FeCoSi in Pnma by PET-OMat-S (machine-learned potential) -> cell volume 130.7 Å³, number of atoms in the cell 12
W6Ta in No. 12 by DFT (r2SCAN) -> cell volume 226.1 Å³, number of atoms in the cell 14, volume per atom 16.15 Å³
Pt5IrMo2 in No. 38 by MACE-MPA-0 (machine-learned potential) -> conventional cell volume (Z = 2) 241.6 Å³
Sb in Im-3m by r2SCAN+rVV10 -> unit-cell volume (2 atoms) 53.02 Å³, volume per atom 26.51 Å³
Cu6MgAl in Fm-3m by EAM (force field) -> volume of the unit cell 448.7 Å³, number of formula units Z 4
CuCo2Ti2 in No. 71 by DFT (r2SCAN) -> cell volume V 131.0 Å³, number of atoms in the cell 10
Ga6P3SbAs2 in C2 by DFT (r2SCAN) -> volume of the conventional unit cell (24 atoms) 536.8 Å³, volume per atom 22.36 Å³
Sr2Nb2O7 in C2/m by SevenNet-0 (machine-learned potential) -> conventional cell volume (22 atoms) 406.7 Å³
AlCo8Ta3 in No. 12 by DFT-PBE -> unit cell volume 295.5 Å³, number of formula units Z 2
YLaCl6 in No. 11 by DFT (r2SCAN) -> cell volume V 406.9 Å³, number of atoms in the cell 16, volume per atom 25.43 Å³
LaNbO4 in P2/c by WC -> volume of the conventional unit cell 163.4 Å³, number of formula units Z 2
Li2IrTeSe5 in P-1 by DFT (r2SCAN) -> unit cell volume (18 atoms) 395.5 Å³